Calculations on Au with Tl in solid solution with r²SCAN yield a d(SFE)/dc of -4.287 mJ/m² per at.%, a solute-free stacking fault energy of 32.428 mJ/m² and an excess volume per solute atom of 6.895 Å^3.